Simulation summary

According to OFR2, Ta2CN [Cmc21] has a unit cell volume of 177.2 Å³ and a number of formula units Z of 4. At the SevenNet-0+D3(BJ) (machine-learned potential) level, tetragonal FPSrZn [P4/nmm] shows a unit cell volume of 141.7 Å³ and a number of atoms in the cell of 8.